First-principles data

Task: estimate the r²SCAN, quasi-harmonic to first order, at constant pressure, with the electrons' part, if any result for Y3Cu5 (space group Cmcm, #63).
Answer: heat capacity at constant pressure at 300 K by r2SCAN 200.8 J/(mol K)

Q: What does DFT (r2SCAN) give for LaBeH5 (space group Imm2, #44)?
A: The energy above hull is 10 meV/atom, the cohesive energy is 3.20 eV/atom, the states at Fermi level is 0.04 per eV per atom, the unenhanced Sommerfeld coefficient is 0.63 mJ/(mol K²) and the density is 4.22 g/cm³.

Q: What does DFT (r2SCAN) give for Eu2Cu(SO4)2(TeO3)2 (space group P-1, #2)?
A: The energy above hull is 0.0 meV/atom, the cohesive energy is 4.60 eV/atom, the states at Fermi level is 0.34 per eV per atom, the unenhanced Sommerfeld coefficient is 16.6 mJ/(mol K²), the density is 5.23 g/cm³ and the formation energy with spin-orbit coupling is -1.818 eV/atom.

Experimentally, Nb (Im-3m) has a linear thermal expansion coefficient of 7.1 10⁻⁶/K (bcc, 298 K), a Grüneisen parameter of 1.59 (bcc), a heat capacity of 25.1 J/(mol K) (293 K, listed as c_v) and a standard entropy of 36.4 J/(mol K) (bcc, 298.15 K).
Task: estimate the DFT (r2SCAN) result for niobium metal (Nb).
Answer: mean linear thermal expansion coefficient at 300 K 7.671 10⁻⁶/K, mean Grüneisen parameter at 300 K 1.747, heat capacity at constant pressure at 300 K 25.17 J/(mol K) and entropy at 298.15 K 36.42 J/(mol K)

Q: What does DFT (r2SCAN) give for RbEr(SeO3)Cl2 (space group P21/c)?
A: The isochoric heat capacity (50 K) is 65.6 J/(mol K), the isochoric heat capacity (100 K) is 111.2 J/(mol K), the isochoric heat capacity (200 K) is 150.4 J/(mol K), the isochoric heat capacity (298 K) is 168.8 J/(mol K), the isochoric heat capacity (600 K) is 189.6 J/(mol K) and the isochoric heat capacity (1000 K) is 195.2 J/(mol K).

Measurements on BeO (α, P63mc) find a heat capacity of 6.11 cal/(mol K) (298 K).
Q: What does DFT (r2SCAN) give for beryllia (BeO) (space group P63/m, #176)?
A: The isochoric heat capacity (50 K) is 0.6 J/(mol K), the isochoric heat capacity (100 K) is 3.8 J/(mol K), the isochoric heat capacity (200 K) is 15.6 J/(mol K), the isochoric heat capacity (298 K) is 26.0 J/(mol K), the isochoric heat capacity (600 K) is 41.0 J/(mol K) and the isochoric heat capacity (1000 K) is 46.4 J/(mol K).

In experiments on BaO (Fm-3m), the linear thermal expansion coefficient is 17.8 10⁻⁶/K (mean), the Grüneisen parameter is 1.56 and the heat capacity is 47.78 J/(mol K). In experiments on BaO (NaCl type, Fm-3m), the linear thermal expansion coefficient is 12.8 10⁻⁶/K (mean coefficient on heating, labelled alpha-1000).
Q: What does DFT (PBEsol) give for NiAs-type barium monoxide (BaO) (initial space group P63/mmc)?
A: The lowest optical phonon at the zone centre (negative if imaginary) is 81.85 cm⁻¹, the mean linear thermal expansion coefficient at 300 K is 15.60 10⁻⁶/K, the thermal expansion coefficient across the c axis at 300 K is 16.09 10⁻⁶/K, the thermal expansion coefficient along the c axis at 300 K is 14.63 10⁻⁶/K, the mean Grüneisen parameter at 300 K is 1.838 and the heat capacity at constant pressure at 300 K is 47.64 J/(mol K).

Task: estimate the r²SCAN+U result for CoPtCrO6 (space group C2/c, #15).
Answer: energy above hull 148 meV/atom, states at Fermi level 0.21 per eV per atom, unenhanced Sommerfeld coefficient 4.41 mJ/(mol K²), density 7.33 g/cm³ and formation energy with spin-orbit coupling -1.163 eV/atom

Task: estimate the PBEsol+DMFT result for Ni3InSnS2 (space group R-3m, #166) (biaxially strained by +1.5% in the (0001) plane).
Answer: electronic heat capacity coefficient γ 7.721 mJ/(mol K²)

Q: What does DFT (r2SCAN) give for HfFeCo4 (space group F-43m)?
A: The energy above hull is 63 meV/atom, the cohesive energy is 5.16 eV/atom, the states at Fermi level is 0.64 per eV per atom, the unenhanced Sommerfeld coefficient is 9.06 mJ/(mol K²), the density is 10.34 g/cm³ and the formation energy with spin-orbit coupling is -0.172 eV/atom.

Q: What does PBEsol+DMFT give for molybdenum disulphide (MoS2) (space group R-3m, #166) (lattice fixed to that of HfS2)?
A: The electronic heat capacity coefficient γ is 12.783 mJ/(mol K²).

Task: estimate the PBEsol+DMFT result for CoFe (space group P-3m1, #164) (remark: not the ground state).
Answer: electronic heat capacity coefficient γ 29.50 mJ/(mol K²)

Q: What does PBEsol+DMFT give for La9Co2NiBi3 (space group P-3m1, #164)?
A: The electronic heat capacity coefficient γ is 47.41 mJ/(mol K²).

Task: estimate the DFT (r2SCAN) result for Ba3CaIrO6 (space group R-3c, #167).
Answer: vibrational entropy (50 K) 25 J/(mol K), vibrational entropy (100 K) 85 J/(mol K), vibrational entropy (200 K) 196 J/(mol K), vibrational entropy (298 K) 283 J/(mol K), vibrational entropy (600 K) 459 J/(mol K) and vibrational entropy (1000 K) 595 J/(mol K)

Task: estimate the PET-MAD, harmonic, on a structure that the potential relaxed and DFT didn't result for Mg3ScN3 (space group P63/mmc, #194).
Answer: ratio of the lowest phonon gap's upper edge to its lower (1 if there is no gap) by a learned potential 1.03, zero-point energy by a learned potential 70.5 meV per atom and vibrational entropy at 298 K by a learned potential 115.5 J/(mol K)

Task: estimate the r²SCAN+rVV10 result for GeVTe3 (space group P-1, #2).
Answer: energy above hull 44 meV/atom, cohesive energy 3.61 eV/atom, states at Fermi level 0.09 per eV per atom, unenhanced Sommerfeld coefficient 1.10 mJ/(mol K²), density 5.97 g/cm³ and formation energy with spin-orbit coupling -0.306 eV/atom